Computed values

rhombohedral SrPdO3 (No. 167) by r2SCAN => average net Bader charge per Sr atom 1.63 e, average net Bader charge per Pd atom 1.46 e, average net Bader charge per O atom -1.03 e
tetragonal HoNi2B2C (No. 139) by PBEsol+DMFT => maximum dynamically screened moment of a d shell in the paramagnetic state 0.063 μB, largest instantaneous d-shell magnetic moment 1.044 μB, quasiparticle mass renormalisation 1.155
tetragonal Fe2BiO (No. 141) by r2SCAN => spin polarisation of the current along its most favourable direction 18 %, largest altermagnetic band splitting 0.85 eV, average AM spin splitting 0.227 eV, energy of the lowest non-altermagnetic order relative to the lowest altermagnetic order 44.1 meV per magnetic atom
tetragonal CaLa2Sc2In5 (No. 127) by r2SCAN => average net Bader charge per Ca atom 1.33 e, average net Bader charge per La atom 1.01 e, average net Bader charge per Sc atom 1.15 e, average net Bader charge per In atom -1.13 e
monoclinic NH4LuCl4 (No. 15) by r²SCAN+rVV10 => modulus of the lutetium nuclear quadrupole coupling e²Qq/h 739 MHz, highest pure quadrupole resonance frequency of lutetium 151 MHz
tetragonal Sc4BBi2 (101) (No. 139), terminated by Bi over Sc and, on the other side, terminated by Sc over ScB by r2SCAN => average surface energy of the two slab faces 1.17 J m⁻², isotropic part of the mean tensile surface stress 1.2 N/m
amorphous Si95Sr5 oxynitride with 93% N by r²SCAN+rVV10 (remark: a learned potential made the glass) => density 3.096 g/cm3, E 232.386 GPa, mean coordination of the cations 4.143, mean bond length 1.816 Å, formation energy -1.217 eV per atom
triclinic Au9InSn2 (No. 2) by r2SCAN => free-carrier plasma frequency 5.17 eV, √⟨v_F²⟩ 8.31 ×10⁵ m/s, λ × ρ0 16.3 ×10⁻¹⁶ Ω m², minimum unscreened plasma frequency 4.77 eV, plasma frequency along the direction where it is highest 5.72 eV, ρ × λ (best axis) 13.6 ×10⁻¹⁶ Ω m²